strontium lanthanum gallate (SrLaGaO$_{4}$) in I4mm, #107 | r²SCAN | Sr phonon band center: 149 cm-1 | La phonon band center: 132 cm-1 | Ga phonon band center: 244 cm-1 | O phonon band center: 372 cm-1
BaSrAg2Te2F2 in P4mm | PET-MAD-S 1.6 (machine-learned potential) | mean atomic volume: 23.9 Å^3/atom
IrRh$_{2}$Zr$_{3}$ in Cmmm, #65 | r²SCAN | Zr 4d orbital occupancy per atom: 2.9 | band center ε_4d − E$_{F}$ of occupied Zr states: -3.20 eV | Rh 4d orbital occupancy per atom: 8.3 | band center ε_4d − E$_{F}$ of occupied Rh states: -3.20 eV | Ir 5d orbital occupancy per atom: 8.0 | band center ε_5d − E$_{F}$ of occupied Ir states: -3.58 eV
K4UNb3O12 in Im-3m | r2SCAN+U | mean Bader atomic volume of potassium: 16.3 Å3 | mean Bader atomic volume of uranium: 14.6 Å3 | mean Bader atomic volume of niobium: 9.1 Å3 | mean Bader atomic volume of oxygen: 13.7 Å3
vanadium(IV) carbonate (V(CO$_{3}$)$_{2}$) in P2$_{1}$/c, #14 | r2SCAN+U | Pugh ratio (K/G): 1.03 | speed of longitudinal sound waves: 5.03 km s⁻¹ | transverse sound velocity: 3.27 km s⁻¹ | Debye-averaged speed of sound: 3.59 km s⁻¹ | characteristic Debye temperature Θ: 481 K | minimum lattice thermal conductivity κ$_{min}$: 1.3 W/(m K)
Ag$_{2}$MgSe$_{3}$SiTe in P1, #1 | HSE06 | calculated E$_{g}$: 2.05 eV
B$_{7}$NP$_{6}$ in R3, #146 | AFQMC | crystal binding energy relative to isolated atoms: 5.325 eV per atom
Fe4O3F5 in Cmcm, at 600 K | r2SCAN+U | cubic force at classical thermal amplitudes (% of harmonic): 26 | Γ$_{4ph}$ as a percentage of Γ$_{total}$ for heat-carrying phonons: 15 | coherence contribution to lattice thermal conductivity in percent: 28
infinite-layer NiO$_{2}$Y in P4/mmm, #123 | HSE06 (remark: doubtful) | formation enthalpy: -2.40 eV per atom
Cr$_{5}$Ir in P4/mmm, #123, at p = 2 GPa | PBEsol | volumetric change: -0.704 %
Li3Nb2VCo3Al3 in Imm2 | PET-OMat-S+D3(BJ) (machine-learned potential) | transverse sound velocity v$_{t}$ of the polycrystalline aggregate: 4.122 km s⁻¹ | Debye characteristic temperature from elastic data: 588.3 K
CaF$_{2}$Se$_{4}$Sn$_{2}$ in R$\bar{3}$m, #166 | r²SCAN | ρ$_{calc}$: 5.03 g/cm3 | formation energy with respect to competing phases: 36 meV per atom | crystal binding energy relative to isolated atoms: 3.94 eV per atom
Au$_{2}$Mg$_{4}$Pd$_{3}$ in C2/m, #12 | r²SCAN | shear modulus: 35.0 GPa | Young's modulus E: 94.5 GPa | Poisson coefficient: 0.35 | ρ$_{calc}$: 9.16 g/cm3 | incompressibility K: 106 GPa | universal anisotropic index: 3.5
Hg$_{2}$S$_{3}$Zn in Cmc2$_{1}$, #36 | r²SCAN | Pugh ratio (K/G): 3.19 | speed of longitudinal sound waves: 3.72 km s⁻¹ | transverse sound velocity: 1.75 km s⁻¹ | Debye-averaged speed of sound: 1.97 km s⁻¹ | characteristic Debye temperature Θ: 204 K | minimum lattice thermal conductivity κ$_{min}$: 0.49 W/(m K)
CaCl$_{2}$F$_{2}$ in C2/m, #12 | r2SCAN+rVV10 | formation enthalpy: -2.54 eV per atom
LiBSe2 in I-42d | HSE06+BSE | R at 589 nm: 20.76 % | n(589 nm): 2.674
Sc$_{2}$SeTe in R$\bar{3}$m, #166 | r²SCAN | bare plasma frequency ω$_{pl}$: 2.98 eV | Fermi velocity v$_{F}$ (rms): 3.66 ×10⁵ m/s | product of electrical resistivity ρ and carrier mean free path λ: 23.1 ×10⁻¹⁶ Ω m² | smallest intraband plasma frequency: 1.76 eV | maximum plasma energy ħω_p: 3.42 eV | product of resistivity and electron mean free path along the most favourable axis: 17.9 ×10⁻¹⁶ Ω m²
LaO$_{2}$ScSe$_{2}$ in Aea2, #41 | LDA | mean atomic volume: 17.4 Å^3/atom
NaZrVO5 in C2/c | r²SCAN | Zr NQCC (absolute value): 83.7 MHz | maximum zirconium nuclear quadrupole resonance (NQR) frequency: 25.0 MHz | main component V$_{zz}$ of the EFG tensor at V: -1.43 ×10²¹ V/m² | electric field gradient asymmetry η at the vanadium nucleus: 0.97 | V NQCC (absolute value): 1.80 MHz | maximum vanadium nuclear quadrupole resonance (NQR) frequency: 0.346 MHz
Heusler InAu2Tb, neutral vacant Au site, at the Au-rich extreme | r²SCAN | E$_{f}$ (unrelaxed): 0.99 eV
Nb2Rh2InSb in I-42d | HSE06+SOC | undoped electrical conductivity over relaxation time at 600 K: 0.0016 ×10¹⁸ per Ω m s | undoped electrical conductivity over relaxation time at 900 K: 0.045 ×10¹⁸ per Ω m s
CePS$_{4}$ in I4$_{1}$/acd, #142 | r²SCAN | shortest P–S distance: 2.04 Å | shortest Ce–S distance: 2.93 Å
Ca$_{4}$IrRh in C2/c, #15 | r²SCAN | mean atomic volume: 26.0 Å^3/atom
La$_{4}$Si$_{7}$ in C2/m, #12 | r²SCAN | La 5d PDOS at E$_{F}$ (states/eV/La atom): 0.55 | La 4f PDOS at E$_{F}$ (states/eV/La atom): 0.13 | Si 3p PDOS at E$_{F}$ (states/eV/Si atom): 0.21